DFT results

compound	space group	theory	unit cell volume (Z = 2) [Å³]	volume per atom [Å³]
ZnMoO4	P2/c	OFR2	130.3	10.86